Computed values

## Cs2NaBiCl6 (Fm-3m)
r²SCAN+rVV10 results
magnetic moment per formula unit: 0.00 μB

## ClFeO<sub>3</sub>Sr<sub>2</sub> (P4/nmm)
r²SCAN results
remark: not the ground state
magnetic moment per formula unit: 4.73 μB

## Pd<sub>5</sub>PtV<sub>2</sub> (I4/mmm)
PBEsol results
remark: not the ground state
magnetic moment per formula unit: 2.38 μB

## Li2SmNd (Fm-3m)
r²SCAN results
remark: another spin order may be lower
magnetic moment per formula unit: 11.23 μB

## O<sub>4</sub>SSn (P2<sub>1</sub>/m)
r²SCAN+rVV10 results
magnetic moment per formula unit: 0.00 μB

## Hg<sub>4</sub>NZn<sub>2</sub> (P-3m1)
r²SCAN results
magnetic moment per formula unit: 0.00 μB

## ClRbSnTe (Pmn2<sub>1</sub>)
HSE06 results
magnetic moment per formula unit: 0.00 μB

## TiV2Pt (P42/mmc)
r²SCAN results
magnetic moment per formula unit: 0.00 μB

## B<sub>6</sub>CoZr<sub>2</sub> (Pbam)
r²SCAN results
magnetic moment per formula unit: 0.00 μB

## Al<sub>3</sub>Ge<sub>2</sub>Sc<sub>3</sub>Si (P-62m)
PBEsol results
magnetic moment per formula unit: 0.00 μB

## HfS<sub>8</sub>V<sub>2</sub>Zr (C2/m)
PBE+D3(BJ) results
remark: another spin order may be lower
magnetic moment per formula unit: 2.00 μB

## Cu<sub>2</sub>LuS<sub>4</sub>Sc (Pc)
r²SCAN results
magnetic moment per formula unit: 0.00 μB

## NbO<sub>4</sub>V (Cmmm)
vdW-DF-C09 results
remark: other calculations of this phase find no net moment
magnetic moment per formula unit: 1.87 μB

## FeMg<sub>2</sub>O<sub>4</sub> (Cmmm)
r²SCAN+U results
magnetic moment per formula unit: 0.00 μB

## MnSb<sub>2</sub>Sr (P4/nmm)
B3PW91 results
magnetic moment per formula unit: 0.00 μB

## CrCuS<sub>2</sub> (R-3m)
TPSS results
magnetic moment per formula unit: 0.00 μB

## O<sub>10</sub>PuTa<sub>3</sub> (Fddd)
r²SCAN+U results
magnetic moment per formula unit: 3.00 μB

## Co<sub>2</sub>Pd<sub>3</sub>Sb<sub>2</sub> (Ibam)
PBE results
magnetic moment per formula unit: 0.00 μB

## CoMnO<sub>6</sub>SrTh (P-1)
r²SCAN+U results
magnetic moment per formula unit: 6.0 μB

## HfS<sub>3</sub>TeV (P3m1)
LDA results
remark: another spin order may be lower
magnetic moment per formula unit: 1.08 μB

## Ga<sub>5</sub>PtV<sub>6</sub> (Immm)
r²SCAN results
magnetic moment per formula unit: 0.00 μB

## CaO<sub>12</sub>Pb<sub>4</sub>Ru<sub>2</sub>Sr (P-1)
PBEsol results
remark: another spin order may be lower
magnetic moment per formula unit: 3.16 μB

## TlCd3(CO3)4 (R32)
r²SCAN results
magnetic moment per formula unit: 0.00 μB

## BaMgGeO4 (P63)
r²SCAN results
magnetic moment per formula unit: 0.00 μB